Calculated properties

BaMg$_2$Sb$_2$ (P$\bar{3}$m1), holes by r2SCAN+SOC (remark: The undoped crystal's own electrons and holes change the coefficient by 10 μV/K or more up to 10¹⁸ per cm³ at 900 K, and the second set's often at heavier doping and lower temperature too. Those values hang on the gap, and on giving electrons and holes the same relaxation time. r2SCAN usually makes a gap too narrow. HSE06 gives these bands a gap of 1.14 eV) => Seebeck coefficient at 900 K (doping 1e+18 per cm³) 529 μV/K, Seebeck coefficient at 900 K (doping 1e+19 per cm³) 405 μV/K, Seebeck coefficient at 900 K (doping 1e+20 per cm³) 220 μV/K, Seebeck coefficient at 900 K (doping 1e+21 per cm³) 92 μV/K
Sr$_3$SnSe$_4$ (Pmm2), holes by r2SCAN+SOC (remark: The undoped crystal's own electrons and holes change the coefficient by 10 μV/K or more up to 10¹⁸ per cm³ at 900 K, and the second set's often at heavier doping and lower temperature too. Those values hang on the gap, and on giving electrons and holes the same relaxation time. r2SCAN usually makes a gap too narrow. HSE06 gives these bands a gap of 0.98 eV) => Seebeck coefficient at 900 K (doping 1e+18 per cm³) 466 μV/K, Seebeck coefficient at 900 K (doping 1e+19 per cm³) 349 μV/K, Seebeck coefficient at 900 K (doping 1e+20 per cm³) 169 μV/K, Seebeck coefficient at 900 K (doping 1e+21 per cm³) 64 μV/K
Zn$_3$In$_2$F$_8$ (C2/m), electrons as charge carriers by HSE06+SOC => Seebeck coefficient at 900 K (doping 1e+18 per cm³) -732 μV/K, Seebeck coefficient at 900 K (doping 1e+19 per cm³) -533 μV/K, Seebeck coefficient at 900 K (doping 1e+20 per cm³) -337 μV/K, Seebeck coefficient at 900 K (doping 1e+21 per cm³) -151 μV/K
BeSO4 (I-4), holes by HSE06+SOC (remark: The holes are so heavy that they may hop rather than move in bands, which the calculation assumes) => Seebeck coefficient at 900 K (doping 1e+18 per cm³) 941 μV/K, Seebeck coefficient at 900 K (doping 1e+19 per cm³) 743 μV/K, Seebeck coefficient at 900 K (doping 1e+20 per cm³) 544 μV/K, Seebeck coefficient at 900 K (doping 1e+21 per cm³) 346 μV/K